DFT results

monoclinic Mn3O5(OH) (space group Cm, no. 8)
functional: r2SCAN+U
Mn 3d electron count per atom (filled states): 4.8
Mn 3d-band center vs. VBM (occupied states): -4.33 eV
O 2p electron count per atom (filled states): 5.0
O 2p-band center vs. VBM (occupied states): -3.86 eV
H 1s electron count per atom (filled states): 0.3
H 1s-band center vs. VBM (occupied states): -7.82 eV